Calculated properties

TiSnO3 (P21/m), interstitial H; DD-RSH-CAM; (1+/0) level relative to the valence band maximum 2.09 eV; (1+/0) level's depth below the conduction band minimum 1.62 eV
PuI2 (plutonium iodide) (P63mc); r2SCAN+rVV10; Js 0.60 T; spin polarisation P(EF) 100 %
NaF(100)/Li2S(110); r2SCAN+rVV10; work of separation 0.302 J m-2; shortest interatomic distance across the interface 1.93 Å; interface dipole barrier -1.80 eV
BaSnSb2S6 (Cc); r²SCAN; volume per atom 29.9 Å^3/atom
Y(SeO3)F (P21/c); r²SCAN; m* of holes at 11° from the normal to (001) 1.6 m₀; b-axis hole effective mass 7.6 m₀; hole effective mass at 11 degrees from the crystallographic a direction 10 m₀
LuNbO4 (P2/c), O vacancy, site 4g at 0.26 0.44 0.98; r2SCAN with HSE06 band edges (remark: further charges may be stable); zero-phonon line energy E_ZPL for capture of a hole by the defect with charge +1 3.57 eV; Franck-Condon shift dFC for capture of a hole by a center of charge +1 1.44 eV; average phonon energy for hole capture in charge state +1 47 meV; lower limit of the Huang-Rhys parameter for hole capture at q = +1 31.0; ΔEb (classical, nonradiative hole capture, q = +1) 0.78 eV; emission peak energy for radiative hole capture in charge state +1 2.12 eV
YCuP2Se6 (P-31c); GGA-PBEsol; me* 0.76 m₀
Hf3ZrO8 (hafnium zirconium oxide) (P-1), (11-2)-oriented surface, 2 O termination above 2 O and 2 O, from the bulk band edges; r²SCAN; conduction band minimum below the vacuum level 2.75 eV
CaYPd4Al2 intermetallic (P-6m2); r²SCAN; lightness (L*) 78; CIE 1976 a* coordinate 12; CIE b* 17; CIELAB chroma 21
Ca2Pt2Cu intermetallic (Immm); linear response in r2SCAN; electron-phonon mass enhancement parameter λ at the r2SCAN level 0.21
Rb4PdSi2O7 (P-1); r²SCAN; ΔE_hull 0.0 meV atom⁻¹; cohesive energy 4.83 eV/atom; volumetric mass density 3.87 g/cm^3
Ba2YPuO6 (barium yttrium plutonium oxide) (C2/m); r²SCAN; formation enthalpy -3.37 eV/atom
MnTaMoO6 (manganese tantalum molybdenum oxide) (P42nm); HSE; ε∞ 6.22; n 2.49; birefringence Δn 0.101; sub-bandgap reflectance 0.183; electronic polarizability 15.8 Å³ per formula unit
CoIr3 (C2/m); r²SCAN; cobalt electric field gradient (Vzz) -3.22 ×10²¹ V/m²; absolute value of eQV_zz/h at the cobalt nucleus 32.7 MHz; highest nuclear quadrupole resonance frequency of cobalt 7.01 MHz
C18H12F4N2S2 (P21/c); r2SCAN+rVV10; computed smallest direct band-gap energy Eg,dir 3.13 eV
MnInF3 (manganese indium fluoride) (Pm-3m); r2SCAN+U; bulk modulus K 74 GPa
La3Mg3Ir2Pd intermetallic (P-62m); r²SCAN; bare plasma frequency ωpl 2.71 eV; root mean square (RMS) electron velocity on the Fermi surface 3.32 ×10⁵ m/s; λ × ρ0 24.6 ×10⁻¹⁶ Ω m²; lowest free-carrier plasma energy 2.33 eV; largest principal value of ωp 3.35 eV; ρλ product along the best axis 15.6 ×10⁻¹⁶ Ω m²
CaCr6S8 (R-3); r²SCAN; bulk modulus K 57 GPa
luzonite-type InGa3As4; r2SCAN+rVV10; hydrostatic pressure coefficient of the energy gap 93.6 meV/GPa; computed band gap volume deformation potential -6.58 eV; computed derivative of the smallest direct gap with respect to ln V -6.58 eV; bulk modulus (K) 70.3 GPa
Cr2Si (chromium silicide) (P31m); r²SCAN; formation enthalpy -0.11 eV/atom
Cd2GeSiP4 (I-4), (101) surface, ending in half a plane of P over Cd, from the bulk band edges; r²SCAN; surface ionisation energy 4.97 eV
Cs5PtO2Se (P4/mmm); r2SCAN+rVV10; average Bader volume of Cs 37.7 Å³; average Bader volume of Pt 37.3 Å³; average Bader volume of O 14.7 Å³; average Bader volume of Se 53.0 Å³
LiAcIr2Ga2 intermetallic (P-3m1); r²SCAN; density of states at the Fermi level with spin-orbit coupling 0.35 per eV per atom
hexagonal Y2O2S (P-3m1); r²SCAN; volumetric mass density 4.89 g/cm^3; energy relative to competing phases -105 meV atom⁻¹; cohesive energy 6.89 eV/atom; vs experimental value: density 4.86 g/cm³